Simulation summary

formula, symmetry, method, result
Ir3Cu2Zn3, #71, DFT (PBEsol), unit cell volume 208.4 Å³; number of formula units Z 2
Bi3SbSeTe5, Cm, PET-OMAD-S (machine-learned potential), unit cell volume 643.6 Å³; number of atoms in the cell 20
ordered Zr0.5Ti0.5Si, #65, DFT (LDA), unit cell volume (8 atoms) 124.5 Å³
BaTiInSi2, #65, PET-OMat-S (machine-learned potential), volume of the unit cell 472.2 Å³; number of formula units Z 4